DFT results

crystal & theory & refractive index in HSE06 & birefringence in HSE06 \\
\hline
icosahedral boron arsenide (B6As) & HSE06, on the structure from r²SCAN+rVV10, of the electrons alone, at long wavelengths & 2.670 & 0.032 \\